Simulation summary

1. Ag2S in Cmcm, (1 0 0)-oriented surface, 4.6-Å-thick slab: PBE surface electron affinity χ 3.55 eV; vs lab value: Ag2S (P21/c): surface electron affinity = 3.66 eV
2. K2US4 in I4/mmm: r²SCAN+rVV10 ρ 3.56 g cm⁻³, E_compound − E_competing phases 60 meV/atom, E_coh 4.33 eV atom⁻¹
3. WTaC2 in Imm2, on the lattice of WMoC2: PBEsol DOS within ~0.2 eV of EF 0.541 states/eV per atom, ⟨vF⟩ 3.579 10⁵ m/s, unscreened plasma energy averaged over polarisation directions 4.772 eV, bulk resistivity × MFP, directional mean 9.296 10⁻¹⁶ Ω m²
4. scheelite-type ZrSiO4: r²SCAN, of the electrons alone, at long wavelengths optical index n 2.055, birefringence magnitude 0.011; vs lab value: ZrSiO4 (zircon): refractive index = 1.923 (at 589 nm, birefringent); ZrSiO4 (zircon, I41/amd): size of the birefringence = 0.059 (at 589 nm, high type)
5. Ca3Rh4Ge4 in I-43m: r2SCAN minimum plasma frequency over all directions 2.60 eV, free-carrier plasma frequency along the direction where it is highest 2.60 eV, RMS Fermi velocity vF,rms 3.52 10⁵ m/s, electron mean free path–resistivity product λρ_0 27.7 10⁻¹⁶ Ω m², best-axis resistivity scaling figure of merit ρ0 × λ 27.7 10⁻¹⁶ Ω m², highest ρλ among the transport axes 27.7 10⁻¹⁶ Ω m²
6. Cs4Au2O in I4/mmm: r2SCAN ρ 5.19 g cm⁻³, E_compound − E_competing phases 50 meV/atom, E_coh 2.43 eV atom⁻¹
7. KNaAl2Te4 in I-4: HSE06 E_form -0.85 eV atom⁻¹
8. V2C in P-3m1, fixed Ta2C cell: PBE calculated band gap 0.00 eV; vs lab value: unstrained VC0.5 (alloy, orthorhombic, Pbcn): band gap = 0 eV (a metal, no gap)
9. Hf2N2S in P63/mmc: PET-OMAD-S (machine-learned potential) (remark: without LO-TO splitting) highest phonon wavenumber at q = 0 (without LO–TO splitting) 618 1/cm
10. Sc3ReC4 in Immm, spin-paired calculation: r2SCAN E_form -0.53 eV atom⁻¹
11. ordered FeGa0.5Al1.5 in P4mm: r2SCAN magnetic moment 0.00 μ_B/atom
12. zincblende AlP, under uniaxial strain of -1% in the [001] direction: GW (G0W0@LDA) calculated direct band gap 3.963 eV; vs lab value: unstrained AlP (zincblende, F-43m): smallest direct gap = 3.62 eV (300 K, excitonic gap, photoluminescence)
13. Ba3Cu2Mn4S8 in C2/m: r2SCAN ρ 4.25 g cm⁻³, E_compound − E_competing phases 65 meV/atom, E_coh 4.35 eV atom⁻¹
14. CaHI in P4/nmm: AMSET in r²SCAN with spin-orbit coupling μp at 300 K from AMSET 18 cm²/Vs, peak thermoelectric power factor (PF) for holes calculated with AMSET at 300 K 4.6 μW/(cm K²), thermoelectric power from AMSET for 10¹⁹ holes/cm³ at 300 K 260 μV K⁻¹
15. Sc3Cu4Sn3 in P3m1: r2SCAN calculated band gap 0.00 eV
16. TiCo2Pt in P4/mmm, kelvin: 600: PBEsol+DMFT at 600 K proportion of states on the magnetic ions at the poorer edge of the DMFT band gap, defined as 0 if the gap is absent or set by a broad band 0.0 %
17. Fe2CoPd in P4/mmm, (110) surface, 3.9 Å film: LDA DOS within ~0.2 eV of EF 0.889 states/eV per atom, spin polarization P close to the Fermi level -62.30 %, maximum site-projected spin moment 2.975 Bohr magnetons
18. LiSrCaAu in F-43m: r2SCAN ρ 4.98 g cm⁻³, E_coh 2.59 eV atom⁻¹, DOS(EF) 0.85 per eV per atom
19. TiCoGa in P-62m: r2SCAN atomic volume 13.4 Å³/atom
20. ZrPt3Si4 in Pm, -1.5% biaxial strain in the (001) plane: PBEsol lattice constant a 5.602 Å, lattice constant b 3.570 Å, lattice parameter c 6.303 Å, ρ 10.39 g cm⁻³, average nearest-neighbor distance 2.471 Å, shortest Pt nearest-neighbour distance 2.410 Å
21. KAg3Se2 in C2/m: r²SCAN with spin-orbit coupling VB-edge spin splitting Δv from r2SCAN 0.000 meV, r2SCAN Rashba coefficient αR at the valence band maximum 0.00 eV Å, r²SCAN spin-splitting energy ΔE at the CBM 0.000 meV, r²SCAN conduction-band-edge Rashba constant 0.00 eV Å, valley splitting at the valence band maximum (r2SCAN) 0.000 meV
22. IrRhAg2 in P3m1: PET-OMat-S (machine-learned potential) C44 35.71 GPa, Poisson's ratio (Voigt–Reuss–Hill average) 0.333, polycrystalline longitudinal sound velocity 4.213 km s⁻¹, transverse elastic wave velocity in the polycrystal 2.109 km s⁻¹, Debye temperature from elastic constants 280.5 K
23. SrSn in Cmcm: PBEsol (remark: without LO-TO splitting) highest phonon wavenumber at q = 0 (without LO–TO splitting) 151 1/cm
24. hexagonal La2O2S, +1.6% (0001) biaxial strain: MACE-MPA-0 (machine-learned potential) strain energy per atom 4.767 meV/atom, half-trace of the in-plane stress tensor (compression negative) 2.322 GPa